Calculated properties

crystal & space group & case & functional & remark & result \\
\hline
RbVCl$_3$ & P6$_3$/mmc, #194 & - & r2SCAN+U+rVV10 & - & electron effective mass m$_n$* (density of states) 11 m₀; effective density of states for electrons at room temperature 9.7e+20 per cm³; energy of the next same-spin conduction band above the lowest conduction band 0.00 eV; hole effective mass 10 m₀; m$_h$* (DOS) 13 m₀; VB effective density of states at room temperature 1.1e+21 per cm³ \\
HfZnGaAl & Pmmm, #47 & - & DFT (r2SCAN) & - & occupation n_5d per Hf atom 3.7; hafnium 5d band centre (filled states only, Fermi level at zero) -2.71 eV; occupation n_3d per Zn atom 9.9; zinc 3d band centre (filled states only, Fermi level at zero) -7.89 eV; occupation n_4s per Ga atom 1.1; gallium 4s band centre (filled states only, Fermi level at zero) -7.34 eV \\
C$_{15}$H$_{14}$F$_2$N$_2$Si & P$\bar{1}$, #2 & - & r2SCAN+rVV10 & - & occupation n_2p per C atom 2.9; band center ε_2p − E$_{VBM}$ of occupied C states -4.28 eV; occupation n_2p per F atom 5.6; band center ε_2p − E$_{VBM}$ of occupied F states -4.68 eV \\
Y2CoRhGa & Imm2 & - & DFT (r2SCAN) & - & incompressibility 102 GPa \\
Au6InGe2 & C2/m & - & DFT (r2SCAN) & - & computed VBM–CBM gap 0.00 eV \\
PbNbS3 & Pm-3m & - & PBEsol+DMFT & - & largest paramagnetic-state d-shell local moment at long times 0.160 μB; max. instantaneous d moment 1.687 μB; mass enhancement m*/m 1.121 \\
Si$_{36}$Zr$_4$O$_{19.8}$N$_{40.2}$ glass & - & - & DFT (r2SCAN) & a learned potential made the glass & static relative permittivity ε$_r$ 8.445 \\
Nb$_3$W$_2$B$_6$ & Cmmm, #65 & - & DFT (r2SCAN) & - & stiffness coefficient c$_{44}$ 239 GPa; stiffness coefficient c$_{55}$ 258 GPa; stiffness coefficient c$_{66}$ 213 GPa \\
LaWMoSi$_2$C & Pmmm, #47 & - & DFT (r2SCAN) & - & incompressibility 180 GPa \\
HfSi$_2$ on AlGaAs$_2$(001) & - & - & r2SCAN with HSE06 band edges & this method failed a lab check: a barrier's change between two contacts on one III–V crystal; this method failed a lab check: a barrier's change between two nitrides or other such compounds on Si or Ge & Schottky barrier height for electrons 1.01 eV; Schottky barrier height for holes 0.73 eV \\
TaNb2Mo & P4/mmm & - & DFT (r2SCAN) & - & real permittivity ε′ at 633 nm -2.1; imaginary permittivity ε″ at 633 nm 23 \\
Hf$_3$O$_3$N$_2$ & Cmc2$_1$, #36 & - & DFT (r2SCAN) & - & minimum hafnium–nitrogen bond distance d$_{min}$ 2.03 angstrom; minimum hafnium–oxygen bond distance d$_{min}$ 2.03 angstrom \\
Ti$_2$RuIr & P4/mmm, #123 & - & DFT (r2SCAN) & - & product of resistivity and electron mean free path along the least favourable axis 13.1 ×10⁻¹⁶ Ω m² \\
A-site-ordered spinel CuInCr$_4$S$_8$ (1 1 0) surface & - & outermost layer S, subsurface CrS and CuInCr$_2$S$_4$, from the bulk band edges & DFT (r2SCAN) & - & E$_{vac}$ − E$_{VBM}$ 5.89 eV \\
BaSn$_2$VF$_8$ & P$\bar{1}$, #2 & - & r2SCAN+U & - & stiffness coefficient c$_{11}$ 37.4 GPa; stiffness coefficient c$_{12}$ 22.1 GPa; stiffness coefficient c$_{13}$ 18.6 GPa; stiffness coefficient c$_{22}$ 73.8 GPa; stiffness coefficient c$_{23}$ 26.9 GPa; stiffness coefficient c$_{33}$ 85.0 GPa \\
LiBa$_3$CeMgCd$_4$As$_7$ & R3m, #160 & - & DFT (r2SCAN) & - & ΔH$_f$ -0.98 eV/atom \\
YLuHgO$_2$ & I4mm, #107 & - & rev-vdW-DF2 & doubtful: it includes the strain energy of another functional's geometry & ΔH$_f$ -2.67 eV/atom \\
SrAg$_6$Au$_6$ & Immm, #71 & - & DFT (r2SCAN) & - & computed VBM–CBM gap 0.00 eV \\
RbNd2CuS4 & Cmcm & (130) surface & r2SCAN+rVV10 & - & surface energy per unit area 0.58 J/m2 \\
wurtzite BeO & P63mc & B on Be's site next to B on Be's site & DFT (r2SCAN) & - & binding energy for (B$_{Be}$–B$_{Be}$)[+2] formed from B$_{Be}$[+1] + B$_{Be}$[+1] (positive = bound) -0.79 eV; binding energy for (B$_{Be}$–B$_{Be}$)[0] formed from B$_{Be}$[−1] + B$_{Be}$[+1] (positive = bound) 1.98 eV; binding energy for (B$_{Be}$–B$_{Be}$)[−1] formed from B$_{Be}$[−1] + B$_{Be}$[0] (positive = bound) 2.57 eV; binding energy for (B$_{Be}$–B$_{Be}$)[−2] formed from B$_{Be}$[−1] + B$_{Be}$[−1] (positive = bound) 1.55 eV \\
SrLaPd2P2 & P63/mmc & - & DFT (r2SCAN) & - & L* 72; CIELAB a* (+ red, − green) 0.00; CIELAB yellow-blue coordinate b* 9; CIELAB chroma 9 \\
ScMg$_4$ & I4/mmm, #139 & - & DFT (r2SCAN) & - & optical reflectivity R at 450 nm 74 %; optical reflectivity R at 550 nm 73 %; optical reflectivity R at 633 nm 71 %; optical reflectivity R at 650 nm 72 % \\
Ba$_2$RhIrN$_2$ & Pmmm, #47 & - & DFT (r2SCAN) & - & plasma energy 4.87 eV; RMS Fermi velocity 7.33 ×10⁵ m/s; figure of merit ρ$_{0λ}$ 16.0 ×10⁻¹⁶ Ω m²; ω$_p$,min 1.28 eV; largest principal plasma frequency 6.10 eV; figure of merit ρλ along the optimal transport axis 11.1 ×10⁻¹⁶ Ω m² \\
Sr$_6$Lu$_2$Al$_4$O$_{15}$ & C2, #5 & - & DFT (r2SCAN) & - & ΔH$_f$ -3.35 eV/atom \\
Bi2O2S & P-3m1 & - & DFT (r2SCAN) & without LO-TO splitting & highest Γ-point phonon frequency 388 1/cm \\
La5AuTe4 & I4/m & - & r2SCAN+rVV10 & - & absorptive part ε$_2$ of the interband dielectric function averaged from 800 to 2500 nm 26 \\
amorphous Si10Te50S40 & - & - & r2SCAN+rVV10 & a learned potential made the glass; this method failed its lab check; its conductivities tend to be low & Allen-Feldman thermal conductivity at 100 K 0.129 W/m-K; Allen-Feldman thermal conductivity at 150 K 0.136 W/m-K; Allen-Feldman thermal conductivity at 200 K 0.140 W/m-K; Allen-Feldman thermal conductivity at 250 K 0.141 W/m-K; Allen-Feldman thermal conductivity at 400 K 0.144 W/m-K; Allen-Feldman thermal conductivity at 500 K 0.145 W/m-K \\
Cs$_2$TiGe$_3$O$_9$ & P6$_3$/m, #176 & at 600 K & DFT (r2SCAN) & - & third-order anharmonic force in classically sampled thermal configurations as a percent of the harmonic force 24; percent 4-phonon contribution to τ⁻¹ of heat-carrying phonons 25; percentage of lattice thermal conductivity from wave-like tunnelling 50 \\
NaLi$_2$PuBr$_8$ & P$\bar{1}$, #2 & - & r2SCAN+rVV10 & - & E_above_hull 100 meV per atom; energy of cohesion 3.11 eV/atom; crystal density 4.30 g/cm^3; spin-orbit-corrected formation energy per atom -1.466 eV/atom \\
Sr$_2$Ti$_3$O$_8$ & C2/m, #12 & - & hybrid DFT (HSE06) & - & computed VBM–CBM gap 4.46 eV \\
C$_{13}$H$_{13}$BrO$_4$S & P$\bar{1}$, #2 & - & r2SCAN+rVV10 & - & E_above_hull 239 meV per atom; energy of cohesion 4.82 eV/atom; crystal density 1.75 g/cm^3 \\
Sr$_2$PtCuIn$_4$ & Amm2, #38 & - & DFT (r2SCAN) & - & stiffness coefficient c$_{44}$ 26.7 GPa; stiffness coefficient c$_{55}$ 25.7 GPa; stiffness coefficient c$_{66}$ 51.7 GPa \\